Within DFT-r2SCAN, K2CdCl2Br2 (space group No. 139) is found to have a cell volume (14 atoms) of 444.3 Å³.

Ta2V3Al (space group P63/mmc) was studied in DFT-PBEsol, where its cell volume (Z = 2) equals 176.8 Å³.

Within DFT-r2SCAN, rock-salt NaF (space group Fm-3m) is found to have a cell volume (8 atoms) of 96.99 Å³.

Within PET-OMat-S+D3(BJ) (machine-learned potential), GaSBr (space group No. 59) is found to have a cell volume (6 atoms) of 137.4 Å³.

Within SevenNet-0 (machine-learned potential), MgCdZnS3 (space group No. 160) is found to have a cell volume (hexagonal axes, 18 atoms) of 416.4 Å³.

Within optB86b-vdW, NdTeSe2 (space group Cmcm) is found to have a cell volume (16 atoms) of 426.7 Å³.

Within BEEF-vdW, Sr3InO (space group Pm-3m) is found to have a cell volume of 145.8 Å³ and a number of formula units Z of 1.

AgZn2AlO4 (space group No. 121) was studied in DFT-r2SCAN, where its cell volume (Z = 2) equals 193.8 Å³.